MACE-MPA-0 (machine-learned potential) predicts that monoclinic Fe₉Ge (No. 12) has a cell volume V (20 atoms) of 239.6 Å³.

r2SCAN+rVV10 predicts that tetragonal CuAu₃Ga₂Al₂Te₈ (No. 81) has a cell volume V of 462.6 Å³ and a number of atoms in the cell of 16.

BEEF-vdW gives orthorhombic Ta₆MoW₄Co (No. 44) a cell volume V (Z = 2) of 400.6 Å³.

r2SCAN+U predicts that Ba4Mo2O7 (C2/m) has a cell volume V of 445.6 Å³ and a number of formula units Z of 2.